First-principles data

| Crystal | Space group | Method | Remark | Result |
|---|---|---|---|---|
| MgSiSe3 | R-3 | r²SCAN+D3(BJ) | - | unit cell volume (hexagonal axes, Z = 6) 625.9 Å³ |
| MgMoN2 | P63/mmc | r²SCAN+rVV10 | - | cell volume 76.72 Å³; number of formula units Z 2 |
| tetragonal YIrGe | P4/nmm, tetragonal | r2SCAN | - | volume of the conventional unit cell (Z = 2) 117.5 Å³; volume per atom 19.59 Å³ |
| orthorhombic Fe2PdAl2B2 | Cmmm, orthorhombic | r2SCAN | - | unit cell volume 147.7 Å³; number of atoms in the cell 14 |
| Au3In2 | P-3m1 | PBEsol | - | unit cell volume 103.0 Å³; number of formula units Z 1 |
| CaMn2Pb2 | I4/mmm | PET-OMat-S (machine-learned potential) | not the ground state | unit-cell volume (10 atoms) 252.9 Å³ |
| tetragonal Rh3Zn | I4/mmm, tetragonal | r2SCAN | - | unit cell volume (Z = 2) 108.7 Å³ |
| trigonal BiI3 | P-3, trigonal | PET-OMat-S+D3(BJ) (machine-learned potential) | - | unit cell volume (24 atoms) 1083 Å³; volume per atom 45.13 Å³ |
| tetragonal AcRu2Ga2B | P4/mmm, tetragonal | r2SCAN | - | volume of the conventional unit cell (Z = 1) 103.6 Å³ |
| Ti2TaNbGe2 | P-4m2 | optB86b-vdW | - | unit cell volume 102.7 Å³; number of formula units Z 1; volume per atom 17.12 Å³ |
| Sc2VN3 | P-3m1 | MACE-MPA-0 (machine-learned potential) | - | unit-cell volume 62.23 Å³; number of formula units Z 1 |
| tetragonal Nb3C2 | P4/mbm, tetragonal | HSE06 | - | conventional cell volume 119.1 Å³; number of atoms in the cell 10 |
| orthorhombic Pb5S2Se3 | Immm, orthorhombic | r2SCAN | - | unit cell volume (20 atoms) 566.9 Å³ |
| cubic AgMnCr4S8 | F-43m, cubic | r2SCAN | - | volume of the conventional unit cell 1039 Å³; number of formula units Z 4 |
| CaYCuAl | F-43m | PBEsol | - | volume of the unit cell (16 atoms) 357.1 Å³ |
| tetragonal Rh2CoAl2 | I4/mmm, tetragonal | PET-OMat-S (machine-learned potential) | - | unit cell volume 137.4 Å³; number of atoms in the cell 10 |
| monoclinic Ag5ZnAl6 | C2/m, monoclinic | r2SCAN | - | conventional cell volume (Z = 2) 390.5 Å³ |
| trigonal RuIr2Si2 | P-3m1, trigonal | vdW-DF-cx | - | volume of the conventional unit cell 70.80 Å³; number of formula units Z 1; volume per atom 14.16 Å³ |
| AlB2-type VB2 | P6/mmm, hexagonal | r2SCAN | - | cell volume V 23.25 Å³; number of atoms in the cell 3 |
| TiAu3 | R-3m | r²SCAN+D3(BJ) | - | cell volume (hexagonal axes) 206.2 Å³; number of formula units Z 3 |
| orthorhombic La2Os | Pnma, orthorhombic | r2SCAN | - | volume of the conventional unit cell (Z = 4) 332.2 Å³ |
| orthorhombic Cr5Co6Ru | Cmmm, orthorhombic | r2SCAN | - | cell volume (Z = 2) 281.0 Å³ |
| tetragonal La2ScZnO | P4/mmm, tetragonal | r2SCAN | - | volume of the unit cell 114.1 Å³; number of atoms in the cell 5 |
| orthorhombic NiAg5Au2In16 | I222, orthorhombic | PBEsol | - | conventional cell volume 1021 Å³; number of formula units Z 2 |
| hexagonal Ba2Cu2PAs | P-6m2, hexagonal | PBEsol | - | volume of the unit cell 140.1 Å³; number of atoms in the cell 6; volume per atom 23.35 Å³ |
| tetragonal Sr2FeTaO6 | P4/mmm, tetragonal | MACE-MPA-0 (machine-learned potential) | - | unit cell volume 131.3 Å³; number of atoms in the cell 10; volume per atom 13.13 Å³ |
| monoclinic Gd2LuCoS6 | P21/c, monoclinic | r2SCAN | - | cell volume V (Z = 2) 404.6 Å³ |
| orthorhombic Cu2GeTe3 | Imm2, orthorhombic | r²SCAN+rVV10 | - | cell volume V (Z = 2) 316.6 Å³; volume per atom 26.38 Å³ |
| hexagonal Hf5Ga4 | P63/mcm, hexagonal | vdW-DF3-opt2 | - | conventional cell volume 333.7 Å³; number of atoms in the cell 18 |
| hexagonal AuZn5 | P-62m, hexagonal | r²SCAN+SOC | - | cell volume V 86.74 Å³; number of formula units Z 1 |
| trigonal SnSeTe | P-3m1, trigonal | PBE+D3(BJ) | - | unit cell volume 169.7 Å³; number of formula units Z 2 |
| KMn2FeO6 | P-31m | r²SCAN+U | - | unit cell volume 140.8 Å³; number of atoms in the cell 10; volume per atom 14.08 Å³ |